PtCuGa4 (space group No. 123) | vdW-DF-cx (remark: doubtful: it includes the strain energy of another functional's geometry) | energy of formation -0.32 eV/atom